We ran r2SCAN+rVV10 on BaLa2ZnS5 [I4/mcm] and found that its crystal density is 4.93 g/cm3, its formation energy with respect to competing phases is -24 meV/atom and its cohesive energy (E$_{coh}$) is 5.29 eV per atom.
We ran r²SCAN on Rb$_4$CrTe$_3$ [Cmcm] and found that its crystal density is 3.09 g/cm3, its formation energy with respect to competing phases is 105 meV/atom and its cohesive energy (E$_{coh}$) is 2.58 eV per atom.
When MnCo$_2$H$_3$ [Cmmm] is calculated with r²SCAN, the crystal density is 7.28 g/cm3, the cohesive energy (E$_{coh}$) is 3.29 eV per atom and the electronic DOS g(E$_F$) is 0.26 per eV per atom.
When BaPb$_2$F$_6$ [P$\bar{3}$1m] is calculated with r²SCAN, the crystal density is 5.81 g/cm3, the formation energy with respect to competing phases is 128 meV/atom and the cohesive energy (E$_{coh}$) is 4.41 eV per atom.
We ran r2SCAN+rVV10 on Tl5Te2Cl [I4/mcm] and found that its crystal density is 8.51 g/cm3, its formation energy with respect to competing phases is 6 meV/atom and its cohesive energy (E$_{coh}$) is 2.81 eV per atom.
We ran r2SCAN+U on Co$_3$OF$_4$ [Imm2] and found that its crystal density is 4.93 g/cm3.
When NiMn2O4Br [P4/nmm] is calculated with PBE, the crystal density is 3.99 g/cm3, the cohesive energy (E$_{coh}$) is 4.46 eV per atom and the electronic DOS g(E$_F$) is 0.11 per eV per atom.
When Cr$_2$VSe$_3$ [P6$_3$/mcm] is calculated with r²SCAN, the crystal density is 5.80 g/cm3, the formation energy with respect to competing phases is 42 meV/atom, the cohesive energy (E$_{coh}$) is 4.00 eV per atom and the electronic DOS g(E$_F$) is 0.29 per eV per atom.
When CrMn$_2$Fe$_2$B$_5$ [Cmcm] is calculated with PBE, the crystal density is 6.59 g/cm3, the formation energy with respect to competing phases is 15 meV/atom, the cohesive energy (E$_{coh}$) is 5.74 eV per atom and the electronic DOS g(E$_F$) is 0.60 per eV per atom.
We ran PBE on La$_3$ThN$_4$ [Pm$\bar{3}$m] and found that its crystal density is 8.02 g/cm3, its formation energy with respect to competing phases is 20 meV/atom, its cohesive energy (E$_{coh}$) is 6.37 eV per atom and its electronic DOS g(E$_F$) is 0.21 per eV per atom.
When CsMnF$_4$ [P4/mmm] is calculated with r2SCAN+U, the crystal density is 4.35 g/cm3.
When OsBeSi [Pnma] is calculated with r²SCAN, the crystal density is 11.08 g/cm3, the formation energy with respect to competing phases is 50 meV/atom and the cohesive energy (E$_{coh}$) is 5.99 eV per atom.
When NaLuHg$_2$O$_4$ [P2/m] is calculated with r²SCAN, the crystal density is 8.79 g/cm3, the formation energy with respect to competing phases is -19 meV/atom and the cohesive energy (E$_{coh}$) is 3.97 eV per atom.
We ran r2SCAN+rVV10 on Na$_3$SrAu [P4mm] and found that its crystal density is 3.57 g/cm3, its formation energy with respect to competing phases is 70 meV/atom, its cohesive energy (E$_{coh}$) is 2.07 eV per atom and its electronic DOS g(E$_F$) is 0.47 per eV per atom.
When Mn3Cu3SbAs2 [P-62m] is calculated with r²SCAN, the crystal density is 7.14 g/cm3, the cohesive energy (E$_{coh}$) is 3.44 eV per atom and the electronic DOS g(E$_F$) is 0.107 per eV per atom.
We ran r²SCAN on MgNiP [P6$_3$/mmc] and found that its crystal density is 4.26 g/cm3, its cohesive energy (E$_{coh}$) is 3.86 eV per atom and its electronic DOS g(E$_F$) is 0.48 per eV per atom.
We ran r²SCAN on Cs2CuAs2O7 [Imm2] and found that its crystal density is 3.38 g/cm3 and its cohesive energy (E$_{coh}$) is 4.09 eV per atom.
When cesium magnesium iodide [P6$_3$/mmc] is calculated with r2SCAN+rVV10, the crystal density is 4.46 g/cm3, the formation energy with respect to competing phases is -17 meV/atom and the cohesive energy (E$_{coh}$) is 2.87 eV per atom.
We ran r2SCAN+rVV10 on Li3AgNb4O12 [R3] and found that its crystal density is 5.30 g/cm3, its formation energy with respect to competing phases is 23 meV/atom and its cohesive energy (E$_{coh}$) is 6.10 eV per atom.
When La2CoSnO6 [P21/c] is calculated with r2SCAN+U, the crystal density is 6.97 g/cm3 and the formation energy with respect to competing phases is -5 meV/atom.
When ScAu2 [I4/mmm] is calculated with r²SCAN, the crystal density is 13.27 g/cm3, the cohesive energy (E$_{coh}$) is 4.50 eV per atom and the electronic DOS g(E$_F$) is 0.34 per eV per atom.
When ScPtP [Pnma] is calculated with r2SCAN+rVV10, the crystal density is 9.60 g/cm3, the formation energy with respect to competing phases is -11 meV/atom, the cohesive energy (E$_{coh}$) is 5.99 eV per atom and the electronic DOS g(E$_F$) is 0.05 per eV per atom.
When NaRh$_2$P$_2$ [I4/mmm] is calculated with r²SCAN, the crystal density is 6.32 g/cm3, the cohesive energy (E$_{coh}$) is 4.52 eV per atom and the electronic DOS g(E$_F$) is 0.546 per eV per atom.
We ran r2SCAN+rVV10 on CsAu2P [I41/amd] and found that its crystal density is 7.09 g/cm3 and its cohesive energy (E$_{coh}$) is 3.43 eV per atom.
When NH4In2I3 [P-42m] is calculated with rev-vdW-DF2, the crystal density is 4.64 g/cm3 and the formation energy with respect to competing phases is 20 meV/atom.
When ThCo$_4$Ni$_4$BeSi$_4$ [I4/mcm] is calculated with r²SCAN, the crystal density is 8.22 g/cm3, the formation energy with respect to competing phases is 16 meV/atom, the cohesive energy (E$_{coh}$) is 5.26 eV per atom and the electronic DOS g(E$_F$) is 0.48 per eV per atom.
When Sr2SnSiO6 [Fm-3m] is calculated with r²SCAN, the crystal density is 6.09 g/cm3, the formation energy with respect to competing phases is 133 meV/atom and the cohesive energy (E$_{coh}$) is 5.60 eV per atom.
We ran r²SCAN on Li$_3$IrAl$_2$ [P$\bar{3}$m1] and found that its crystal density is 5.12 g/cm3, its formation energy with respect to competing phases is 40 meV/atom, its cohesive energy (E$_{coh}$) is 3.65 eV per atom and its electronic DOS g(E$_F$) is 0.43 per eV per atom.
We ran r²SCAN on MgPd$_2$Cd [P4/mmm] and found that its crystal density is 8.91 g/cm3, its formation energy with respect to competing phases is -6 meV/atom, its cohesive energy (E$_{coh}$) is 3.35 eV per atom and its electronic DOS g(E$_F$) is 0.25 per eV per atom.
We ran r²SCAN on LiNbS$_2$ [R3m] and found that its crystal density is 4.28 g/cm3, its formation energy with respect to competing phases is 27 meV/atom and its cohesive energy (E$_{coh}$) is 4.96 eV per atom.
We ran r²SCAN on NaPtGe [P2$_1$3] and found that its crystal density is 6.91 g/cm3, its cohesive energy (E$_{coh}$) is 3.95 eV per atom and its electronic DOS g(E$_F$) is 0.45 per eV per atom.
We ran r²SCAN on WOsB$_2$ [Pmc2$_1$] and found that its crystal density is 16.23 g/cm3, its formation energy with respect to competing phases is 248 meV/atom, its cohesive energy (E$_{coh}$) is 7.19 eV per atom and its electronic DOS g(E$_F$) is 0.44 per eV per atom.